Computed values

- rhombohedral CaIn(BO3)2 (R-3, no. 148): r2SCAN absorption cross section per unit volume of a small sphere in water from 400 to 700 nm 5.7 μm²/μm³, absorption cross section per unit volume of a small sphere in water from 700 to 1350 nm 8.7 μm²/μm³
- tetragonal Ba2Ir3AuSn4 (P-4m2, no. 115): r2SCAN absorption cross section per unit volume of a small sphere in water from 400 to 700 nm 27 μm²/μm³, absorption cross section per unit volume of a small sphere in water from 700 to 1350 nm 6.1 μm²/μm³
- γ-CuTi-type ZrAg: r2SCAN absorption cross section per unit volume of a small sphere in water from 400 to 700 nm 12 μm²/μm³, absorption cross section per unit volume of a small sphere in water from 700 to 1350 nm 4.1 μm²/μm³
- L12 yttrium trialuminide: r2SCAN absorption cross section per unit volume of a small sphere in water from 400 to 700 nm 8.6 μm²/μm³, absorption cross section per unit volume of a small sphere in water from 700 to 1350 nm 5.2 μm²/μm³
- HfNb3Ga2C2 (P3m1): r2SCAN absorption cross section per unit volume of a small sphere in water from 400 to 700 nm 12 μm²/μm³, absorption cross section per unit volume of a small sphere in water from 700 to 1350 nm 5.2 μm²/μm³
- tetragonal BaRh4As2 (P42/mnm, no. 136): r2SCAN absorption cross section per unit volume of a small sphere in water from 400 to 700 nm 18 μm²/μm³, absorption cross section per unit volume of a small sphere in water from 700 to 1350 nm 3.7 μm²/μm³
- cubic ScRuIrGa (F-43m, no. 216): r2SCAN absorption cross section per unit volume of a small sphere in water from 400 to 700 nm 13 μm²/μm³, absorption cross section per unit volume of a small sphere in water from 700 to 1350 nm 8.5 μm²/μm³
- trigonal Y3SiS2 (P-3m1, no. 164): r2SCAN absorption cross section per unit volume of a small sphere in water from 400 to 700 nm 21 μm²/μm³, absorption cross section per unit volume of a small sphere in water from 700 to 1350 nm 13 μm²/μm³